According to r2SCAN+rVV10, the (100) surface of Rb2 Se5 (P2_12_12_1) (a half layer of Se termination above Rb) has a filled surface-state level above Ev of 0.31 eV, a lowest empty surface level below the bottom of the conduction band of 0.52 eV and an average surface stress (fxx + fyy)/2 (positive in tension) of 0.3 N/m.
According to r2SCAN+SOC, N4 Nb3 Zr3 (R32) has a ΔHf of -1.4 eV atom⁻¹.
At the DFT (r2SCAN) level, Ag2 Au8 Ga1 (C2/m) shows an electronic density of states N(EF) with SO coupling of 0.28 per eV per atom.
According to DFT (r2SCAN), La1 Ni1 P1 (P6_3/mmc) has a plasma frequency of 2.35 eV, a r.m.s. Fermi speed of 2.85 ×10⁵ m/s, a ρ0 × λ of 27.7 ×10⁻¹⁶ Ω m², an ωp,min of 1.32 eV, a maximum plasma frequency of 2.72 eV and a resistivity × MFP along the best axis of 21.2 ×10⁻¹⁶ Ω m².
At the SevenNet-0 (machine-learned potential) level, Mo2 Se8 Sn1 W1 (P3m1) (remark: doubtful: it includes the strain energy of another functional's geometry) shows a ΔHf of -0.5 eV atom⁻¹.
According to hybrid DFT (HSE06), Ba1 Bi4 Ca1 Mn4 (Pm) (remark: not the ground state; doubtful: it relaxed to a cell whose proportions differ from the given one's by over 8%) has a ΔHf of -0.4 eV atom⁻¹.
According to DFT (r2SCAN), Ga1 Pt3 Sr4 (Pmm2) has an ε2^inter(3 eV) of 7.5 and an ε2^inter(5 eV) of 4.1.
According to PBEsol+DMFT, Fe2MnPd (Fm-3m) (at 20 GPa) has a max. long-lived d moment (PM state) of 2.191 μB and a highest instantaneous on-site magnetic moment of the d electrons of 2.850 μB.
At the DFT (PBEsol) level, AgTaO3 (C2/m) (+1.6% biaxial strain in the (010) plane, other dimensions held) shows a lowest ω_opt(Γ) (< 0 if imaginary) of 40.37 cm-1, a relative permittivity εr (electronic contribution, averaged over directions) of 5.071 and a long-wavelength index of refraction (isotropic average) of 2.252.
According to DFT (r2SCAN), Al1 Nb5 (Cmmm) has a ΔHf of -0.1 eV atom⁻¹.
At the BEEF-vdW level, Al4 Ga2 N3 P3 (Cm) shows a mixing energy relative to Al2NP and Ga2NP in the R3m structure of -2.594 meV atom⁻¹.
According to DFT (r2SCAN), Bi3 I2 O4 Rb1 (Amm2) has a bulk modulus B of 36 GPa.
According to PET-OMAD-S (machine-learned potential), K1 P6 (Pm-3m) has a ΔHf of 0.5 eV atom⁻¹.
According to DFT (r2SCAN), aluminium cyclohexaphosphate (aluminum metaphosphate) (at T = 300 K) has a lattice thermal conductivity (κl) along [100] of 3.0 W/(m·K), a phonon thermal conductivity along b of 2.9 W/(m·K) and a phonon thermal conductivity parallel to c of 3.9 W/(m·K).
According to DFT (r2SCAN), Li2 Se4 Sn1 Zr1 (P2/m) has a reflectance at 450 nm of 31 %, a reflectance at 550 nm of 30 %, a reflectance at 633 nm of 38 % and a reflectance at 650 nm of 39 %.
According to DFT (r2SCAN), Mg3 Pd2 Sn1 (P4/mmm) has an elastic constant C11 of 105 GPa, an elastic constant C12 of 55.1 GPa, an elastic constant C13 of 61.4 GPa, an elastic constant C33 of 85.4 GPa, an elastic constant C44 of 16.6 GPa and an elastic constant C66 of 32.1 GPa.
According to DFT (r2SCAN), CsBe4(BO3)3 (Pnma) has a cesium phonon band centre of 67 cm-1, a beryllium phonon band centre of 685 cm-1, a boron phonon band centre of 927 cm-1 and an oxygen phonon band centre of 553 cm-1.
According to DFT (r2SCAN), Zr substituting for Hf in MgHfFe4 (F-43m) (1 in 4) has a lattice parameter along the a axis of 6.990 Å, a doped-site bond distance d_avg, averaged over the 16 nearest neighbours of 2.942 Å and a relative change in volume per atom of 0.413 %.
According to DFT (PBEsol), the (11-20) surface of Al4 Co2 Pt1 Ru1 (R-3m) (film thickness 10.3 Å) (remark: doubtful) has a N(E) within ~0.2 eV of EF of 0.486 states/eV per atom.
According to r2SCAN+rVV10, nickel diselenide (P-3m1) has a Fermi-level DOS projected onto Ni 3d orbitals (per eV per Ni atom) of 0.50 and a Fermi-level DOS projected onto Se 4p orbitals (per eV per Se atom) of 0.36.
At the r2SCAN+SOC level, Mn1 Ta8 (I4/mmm) shows a Mn orbital moment for magnetization along the c axis of -0.058 μB.
At the r2SCAN with HSE06 band edges level, N on O's site in TiSn3O8 (Immm) (site 4h at 0 0.2 0.5, in the growth that favours it most) shows a defect formation energy E^f for a mid-gap Fermi level of 2.73 eV.
According to r2SCAN+rVV10 shifted to the HSE06 gap, Br2 Cs1 F2 K1 (I4mm) has a calculated absorption edge offset above Eg of 0.93 eV, an absorption threshold for vertical transitions at α = 10 μm⁻¹ of 4.64 eV, a 589 nm absorption coefficient due to k-conserving transitions of 0.00 per μm and an ideal solar conversion efficiency of a 0.5 micron thick PV cell without phonon-assisted absorption of 0.2 %.
At the r2SCAN+rVV10 level, Ba3 In2 P4 (C2/c) shows a normalized first moment of the occupied P 3p projected density of states about the VBM of -1.66 eV.